| Compound | Space group | Method | Result |
|---|---|---|---|
| Ti4CoAlN2 | P-6m2 | PBEsol | conventional cell volume (Z = 1) 96.58 Å³ |
| Sr4N2HCl | R-3m | PBE0 | conventional cell volume (hexagonal axes) 513.5 Å³; number of atoms in the cell 24; volume per atom 21.40 Å³ |